cubic ordered Ga0.75Al0.25Sb (P-43m)
functional: r2SCAN+rVV10 and r2SCAN
longitudinal piezoelectric e constant maximised over direction: 0.21 C/m2
highest longitudinal piezoelectric charge constant d: 2.4 pC/N
largest shear piezoelectric strain coefficient: 4.2 pC/N
magnitude of dh: 0.0 pC/N
highest longitudinal piezoelectric coefficient g: 18.4 mV m/N
largest squared thickness coupling factor: 0.3 %

half-Heusler LiMgBi (F-43m)
functional: r2SCAN+rVV10 and r2SCAN
longitudinal piezoelectric e constant maximised over direction: 0.04 C/m2
highest longitudinal piezoelectric charge constant d: 0.7 pC/N
largest shear piezoelectric strain coefficient: 1.1 pC/N
magnitude of dh: 0.0 pC/N
highest longitudinal piezoelectric coefficient g: 5.1 mV m/N
largest squared thickness coupling factor: 0.0 %

tetragonal CaLa2Se4 (I-42d)
functional: r2SCAN+rVV10 and r2SCAN
longitudinal piezoelectric e constant maximised over direction: 0.35 C/m2
highest longitudinal piezoelectric charge constant d: 6.3 pC/N
largest shear piezoelectric strain coefficient: 12.0 pC/N
magnitude of dh: 0.0 pC/N
highest longitudinal piezoelectric coefficient g: 35.0 mV m/N
largest squared thickness coupling factor: 0.7 %

tetragonal ordered Hg0.5Cd0.5Te (P-4m2)
functional: r2SCAN+rVV10 and r2SCAN
longitudinal piezoelectric e constant maximised over direction: 0.10 C/m2
highest longitudinal piezoelectric charge constant d: 2.5 pC/N
largest shear piezoelectric strain coefficient: 4.3 pC/N
magnitude of dh: 0.0 pC/N
highest longitudinal piezoelectric coefficient g: 16.6 mV m/N
largest squared thickness coupling factor: 0.1 %

CaV4O10 (Pmm2)
functional: r2SCAN+U and HSE06
longitudinal piezoelectric e constant maximised over direction: 0.12 C/m2
highest longitudinal piezoelectric charge constant d: 3.0 pC/N
largest shear piezoelectric strain coefficient: 7.7 pC/N
magnitude of dh: 2.5 pC/N
highest longitudinal piezoelectric coefficient g: 54.4 mV m/N
largest squared thickness coupling factor: 0.6 %

In5P3S3 (Pmm2)
functional: r2SCAN+rVV10 and r2SCAN
longitudinal piezoelectric e constant maximised over direction: 0.28 C/m2
highest longitudinal piezoelectric charge constant d: 7.0 pC/N
largest shear piezoelectric strain coefficient: 16.6 pC/N
magnitude of dh: 0.1 pC/N
highest longitudinal piezoelectric coefficient g: 75.3 mV m/N
largest squared thickness coupling factor: 1.1 %

tetragonal CuGa2AsS2 (I-4m2)
functional: r²SCAN
longitudinal piezoelectric e constant maximised over direction: 0.03 C/m2
highest longitudinal piezoelectric charge constant d: 0.2 pC/N
largest shear piezoelectric strain coefficient: 1.4 pC/N
magnitude of dh: 0.0 pC/N
highest longitudinal piezoelectric coefficient g: 2.2 mV m/N
largest squared thickness coupling factor: 0.0 %

InAl3Te4 (P63mc)
functional: r2SCAN+rVV10 and r2SCAN
longitudinal piezoelectric e constant maximised over direction: 0.09 C/m2
highest longitudinal piezoelectric charge constant d: 3.3 pC/N
largest shear piezoelectric strain coefficient: 3.0 pC/N
magnitude of dh: 3.1 pC/N
highest longitudinal piezoelectric coefficient g: 56.3 mV m/N
largest squared thickness coupling factor: 0.5 %

tetragonal ZnCoGeO4 (P4_122)
functional: r2SCAN+U and HSE06
longitudinal piezoelectric e constant maximised over direction: 0.00 C/m2
highest longitudinal piezoelectric charge constant d: 0.0 pC/N
largest shear piezoelectric strain coefficient: 0.2 pC/N
magnitude of dh: 0.0 pC/N
highest longitudinal piezoelectric coefficient g: 0.0 mV m/N
largest squared thickness coupling factor: 0.0 %

orthorhombic Sr2ScAlO5 (Ima2)
functional: r²SCAN
longitudinal piezoelectric e constant maximised over direction: 0.69 C/m2
highest longitudinal piezoelectric charge constant d: 4.6 pC/N
largest shear piezoelectric strain coefficient: 8.5 pC/N
magnitude of dh: 4.5 pC/N
highest longitudinal piezoelectric coefficient g: 33.3 mV m/N
largest squared thickness coupling factor: 1.8 %